First-principles data

When a Mo_i center in BaMo4O8(PO4)2 (I-42m, No. 121) is calculated with r²SCAN with HSE06 band edges (remark: further charges may be stable), the charge-state transition level (+1/−1) referenced to the VBM is 1.67 eV, the charge-state transition level (+1/−1) under the CBM is 1.54 eV, the charge-state transition level (−1/−2) referenced to the VBM is 2.68 eV and the charge-state transition level (−1/−2) under the CBM is 0.53 eV.
We ran HSE06 on Ta on Ti's site in ZnTiF6 (R-3) (remark: further charges may be stable) and found that its charge-state transition level (+1/0) referenced to the VBM is 5.67 eV and its charge-state transition level (+1/0) under the CBM is 0.87 eV.
When Va_Ca–Va_Ca in CaF2 (Fm-3m, No. 225) is calculated with PBE0 (remark: the host may rearrange around v_Ca–v_Ca(-1); the host may rearrange around v_Ca–v_Ca(-2)), the charge-state transition level (−1/−2) referenced to the VBM is 2.16 eV.
We ran r²SCAN+rVV10 with HSE06 band edges on Ag vacancy in Ag3VSe3S (R3m) and found that its charge-state transition level (0/−1) referenced to the VBM is 0.20 eV and its charge-state transition level (0/−1) under the CBM is 1.35 eV.